Simulation summary

At the r²SCAN level, KPb in I4₁/acd, tetragonal shows a rate of change of the band gap with pressure of 54.4 meV/GPa, a calculated ∂Eg/∂(ln V) of -0.70 eV and a hydrostatic bulk modulus of 12.9 GPa. According to r2SCAN+rVV10, calcioaravaipaite (Ca₂PbAlF₉) has a rate of change of the band gap with pressure of 19.6 meV/GPa, a calculated ∂Eg/∂(ln V) of -1.35 eV, a calculated dE_g^dir/d ln V of -1.35 eV and a hydrostatic bulk modulus of 68.8 GPa. According to r2SCAN+U, SrWF₅ in C2/c, monoclinic has a rate of change of the band gap with pressure of 13.5 meV/GPa, a calculated ∂Eg/∂(ln V) of -0.88 eV, a calculated dE_g^dir/d ln V of -0.97 eV, a slope of ln(magnetic moment) vs. ln(volume) of 0.06 and a hydrostatic bulk modulus of 65.4 GPa. At the r2SCAN+rVV10 level, YInSe₂ in R3̄m, rhombohedral shows a rate of change of the band gap with pressure of -145 meV/GPa, a calculated ∂Eg/∂(ln V) of 6.20 eV and a hydrostatic bulk modulus of 42.8 GPa. According to r2SCAN+rVV10, Si(SO₄)₂ in C2/m, monoclinic has a rate of change of the band gap with pressure of -8.1 meV/GPa, a calculated ∂Eg/∂(ln V) of 0.14 eV, a calculated dE_g^dir/d ln V of -0.06 eV and a hydrostatic bulk modulus of 17.1 GPa. According to r2SCAN+rVV10, C₁₀H₅F₅Fe in P2₁/m, monoclinic has a rate of change of the band gap with pressure of -6.4 meV/GPa, a calculated ∂Eg/∂(ln V) of 0.08 eV, a calculated dE_g^dir/d ln V of 0.03 eV and a hydrostatic bulk modulus of 12.5 GPa. At the r²SCAN level, CaBi₂O₄ in Fdd2, orthorhombic shows a rate of change of the band gap with pressure of -38.2 meV/GPa, a calculated ∂Eg/∂(ln V) of 3.14 eV, a calculated dE_g^dir/d ln V of 2.37 eV and a hydrostatic bulk modulus of 82.3 GPa. At the r2SCAN+U level, ZnV4(PO4)6 in P-1 shows a rate of change of the band gap with pressure of 17.8 meV/GPa, a calculated ∂Eg/∂(ln V) of -1.76 eV, a calculated dE_g^dir/d ln V of -1.17 eV, a slope of ln(magnetic moment) vs. ln(volume) of 0.28 and a hydrostatic bulk modulus of 98.8 GPa. According to r²SCAN, celsian (BaAl₂Si₂O₈) has a rate of change of the band gap with pressure of 53.2 meV/GPa, a calculated ∂Eg/∂(ln V) of -4.78 eV, a calculated dE_g^dir/d ln V of -4.73 eV and a hydrostatic bulk modulus of 90.0 GPa. At the r²SCAN level, Sr2YSbO6 in P21/c shows a rate of change of the band gap with pressure of 68.2 meV/GPa, a calculated ∂Eg/∂(ln V) of -9.91 eV, a calculated dE_g^dir/d ln V of -9.87 eV and a hydrostatic bulk modulus of 145 GPa. According to r²SCAN, Na17Al5O16 in Cm has a rate of change of the band gap with pressure of 51.0 meV/GPa, a calculated ∂Eg/∂(ln V) of -3.39 eV, a calculated dE_g^dir/d ln V of -3.45 eV and a hydrostatic bulk modulus of 66.4 GPa. At the r2SCAN+rVV10 level, Sr₆Sn₂NF in Fm3̄m, cubic shows a rate of change of the band gap with pressure of -40.0 meV/GPa, a calculated ∂Eg/∂(ln V) of 1.71 eV, a calculated dE_g^dir/d ln V of 1.71 eV and a hydrostatic bulk modulus of 42.8 GPa. At the r²SCAN level, Ca3MnN3 in Cmcm shows a rate of change of the band gap with pressure of 0.6 meV/GPa, a calculated ∂Eg/∂(ln V) of -0.06 eV, a calculated dE_g^dir/d ln V of 1.19 eV, a slope of ln(magnetic moment) vs. ln(volume) of 0.65 and a hydrostatic bulk modulus of 95.3 GPa. According to r²SCAN, MgHfMoO₆ in P4₂nm, tetragonal has a rate of change of the band gap with pressure of 13.3 meV/GPa, a calculated ∂Eg/∂(ln V) of -2.39 eV, a calculated dE_g^dir/d ln V of -2.71 eV and a hydrostatic bulk modulus of 180 GPa. At the r²SCAN level, KNbSi2O7 in P4bm shows a rate of change of the band gap with pressure of 5.2 meV/GPa, a calculated ∂Eg/∂(ln V) of -0.49 eV, a calculated dE_g^dir/d ln V of -0.07 eV and a hydrostatic bulk modulus of 94.5 GPa. According to r2SCAN+rVV10, C₁₁H₁₈CdO₁₀ in P1̄, triclinic has a rate of change of the band gap with pressure of -87.9 meV/GPa, a calculated ∂Eg/∂(ln V) of 1.55 eV, a calculated dE_g^dir/d ln V of 1.57 eV and a hydrostatic bulk modulus of 17.7 GPa. According to r²SCAN, Mg₅CdS₆ in C2/m, monoclinic has a rate of change of the band gap with pressure of 18.4 meV/GPa, a calculated ∂Eg/∂(ln V) of -1.47 eV, a calculated dE_g^dir/d ln V of -1.48 eV and a hydrostatic bulk modulus of 80.1 GPa. At the r²SCAN level, Ba₂Zn₂ClF₇ in P2₁/m, monoclinic shows a rate of change of the band gap with pressure of 42.8 meV/GPa, a calculated ∂Eg/∂(ln V) of -2.76 eV, a calculated dE_g^dir/d ln V of -2.83 eV and a hydrostatic bulk modulus of 64.5 GPa. According to r²SCAN, AgAlSnSe₄ in Imma, orthorhombic has a rate of change of the band gap with pressure of 24.7 meV/GPa, a calculated ∂Eg/∂(ln V) of -1.59 eV, a calculated dE_g^dir/d ln V of -1.57 eV and a hydrostatic bulk modulus of 64.3 GPa. At the r2SCAN+rVV10 level, Ca3BN2I3 in R32 shows a rate of change of the band gap with pressure of 56.5 meV/GPa, a calculated ∂Eg/∂(ln V) of -1.46 eV, a calculated dE_g^dir/d ln V of -2.15 eV and a hydrostatic bulk modulus of 25.9 GPa. At the r2SCAN+U level, BaNd2CoO5 in Immm (remark: 4f levels left out; 4f moments left out) shows a rate of change of the band gap with pressure of -35.0 meV/GPa, a calculated ∂Eg/∂(ln V) of 4.53 eV, a calculated dE_g^dir/d ln V of 4.53 eV, a slope of ln(magnetic moment) vs. ln(volume) of 0.05 and a hydrostatic bulk modulus of 130 GPa. At the r2SCAN+rVV10 level, Cs₆AlSb₃ in P2₁/m, monoclinic shows a rate of change of the band gap with pressure of 219 meV/GPa, a calculated ∂Eg/∂(ln V) of -3.33 eV, a calculated dE_g^dir/d ln V of -3.64 eV and a hydrostatic bulk modulus of 15.2 GPa. At the r2SCAN+rVV10 level, Cs₃Ru₂Cl₉ in P6₃/mmc, hexagonal shows a rate of change of the band gap with pressure of -21.3 meV/GPa, a calculated ∂Eg/∂(ln V) of 0.36 eV, a calculated dE_g^dir/d ln V of 0.33 eV and a hydrostatic bulk modulus of 17.0 GPa. At the r2SCAN+rVV10 level, MnS₂ in P3̄m1, trigonal shows a rate of change of the band gap with pressure of -38.0 meV/GPa, a calculated ∂Eg/∂(ln V) of 1.05 eV, a calculated dE_g^dir/d ln V of 1.10 eV, a slope of ln(magnetic moment) vs. ln(volume) of 0.26 and a hydrostatic bulk modulus of 27.6 GPa. In the lab, MnS2 (hauerite, Pa-3) shows a bulk modulus of 76 GPa (static compression).